[MS0] potassium zinc antimonide (KZn4Sb3) in P4/mmm: volume of the conventional unit cell = 208.6 Å³, number of atoms in the cell = 8
[optB88-vdW] YN (yttrium mononitride) in P6_3/mmc: volume of the conventional unit cell = 68.55 Å³, number of formula units Z = 2, volume per atom = 17.14 Å³
[r2SCAN] HfCu intermetallic in P4/nmm: volume of the conventional unit cell = 66.44 Å³, number of atoms in the cell = 4, volume per atom = 16.61 Å³
[optB86b-vdW] PtNiAl2 intermetallic in I-4m2: volume of the conventional unit cell (Z = 2) = 107.0 Å³